Calculated properties

PbFeO4 (space group P2/c, no. 13)
functional: r2SCAN+U
shear modulus μ: 60.7 GPa
tensile modulus: 160 GPa
negative ratio of transverse to axial strain: 0.32
D_calc: 7.84 g cm⁻³
bulk modulus: 148 GPa
universal anisotropy index A^U: 0.41